Crystal & Space group & Case & Method & Adsorption energy of CO in the RPA [eV] \\
\hline
IrPdSn2(10-10) slab & P-3m1, #164 & sites: 2 & RPA, on RPBE's structures & -1.22 \\